Simulation summary

formula	space group	method	shear modulus [GPa]	Young's modulus [GPa]	Poisson ratio	density [g/cm³]	hydrostatic bulk modulus [GPa]	universal anisotropy index
RuIr2	P-3m1	r2SCAN	242	595	0.23	19.2	365	0.22
La2PdAgAs2O2	P-4m2	r2SCAN	35.9	94.3	0.31	7.32	80.8	0.53